DFT (r2SCAN) predicts that L21 MnNi2Si has a Re(ε) at 633 nm of 4.2 and an imaginary part of the dielectric function at 633 nm of 8.4.
r2SCAN+DMFT at 600 K with a fixed double counting, paramagnetic gives CrW7 [#229] (double counting: fixed, bands: r2scan, kelvin: 600) a DMFT gap in the paramagnetic phase of 0.0 eV, a m*/m_DFT from DMFT of 1.07, a DMFT-calculated electronic heat capacity coefficient per f.u. of 9.8 mJ/(mol K²), a largest persistent on-site moment along one axis in the paramagnetic DMFT solution of 0.16 Bohr magnetons and a highest DMFT-calculated instantaneous local moment along the quantization axis of 1.81 Bohr magnetons.
r2SCAN+rVV10 predicts that Sn2InLaCl8 [#2] has a ΔHf of -1.65 eV per atom.
DFT (r2SCAN) gives Nb2S3 [#11] a B of 85 GPa.